Simulation summary

| Compound | Symmetry | Functional | Result |
|---|---|---|---|
| perovskite ZrCaS3 | Pnma, No. 62 | GGA-PBE | unit-cell volume 448.5 Å³; number of atoms in the cell 20 |
| TiTaNb3 | Fmm2 | GGA-PBEsol | unit-cell volume (20 atoms) 346.1 Å³ |
| InCd3La6 | Pmm2, No. 25 | PET-MAD-S 1.6 (machine-learned potential) | unit-cell volume 307.0 Å³; number of formula units Z 1; volume per atom 30.70 Å³ |
| rock-salt GeSe | Fm-3m, No. 225 | WC | unit-cell volume (8 atoms) 178.2 Å³ |
| Nb4VS8 | P63/mmc | MACE-MPA-0 (machine-learned potential) | unit-cell volume 470.8 Å³; number of atoms in the cell 26; volume per atom 18.11 Å³ |
| ZrRb2Cl4Br2 | I4/mmm, No. 139 | r²SCAN | unit-cell volume 565.8 Å³; number of atoms in the cell 18; volume per atom 31.43 Å³ |
| Mo2V3Nb2 | R-3m, No. 166 | MACE-MPA-0 (machine-learned potential) | unit-cell volume (hexagonal axes, 21 atoms) 325.1 Å³ |
| RuCo3Ni2Si4 | P2/m, No. 10 | SevenNet-0 (machine-learned potential) | unit-cell volume 121.5 Å³; number of atoms in the cell 10; volume per atom 12.15 Å³ |
| Mg2CdSnSe4 | Pmm2 | r²SCAN | unit-cell volume (Z = 1) 183.6 Å³ |
| matlockite-type PbBrF | - | r²SCAN, at 300 K with vibrations | unit-cell volume 139.1 Å³; number of atoms in the cell 6; volume per atom 23.19 Å³ |
| GaTaS2Se2 | Pm | PBE+D3(BJ) | unit-cell volume (6 atoms) 131.8 Å³; volume per atom 21.97 Å³ |
| HfNF | P4/nmm, No. 129 | GGA-PBE | unit-cell volume (6 atoms) 82.68 Å³ |
| SnTiCa2O6 | Pmm2, No. 25 | GGA-PBEsol | unit-cell volume 125.4 Å³; number of formula units Z 1 |
| NiPd2PtGe4 | Pm, No. 6 | GGA-PBEsol | unit-cell volume (Z = 1) 122.0 Å³ |
| TaSnLaO6 | P21/c, No. 14 | r²SCAN+rVV10 | unit-cell volume 475.6 Å³; number of formula units Z 4 |
| NbO-type MoN | - | r²SCAN | unit-cell volume (Z = 3) 68.85 Å³; volume per atom 11.48 Å³ |